Simulation summary

In3GaSe4, free-standing 2D crystal
functional: HSE
theoretical VBM–CBM gap: 2.31 eV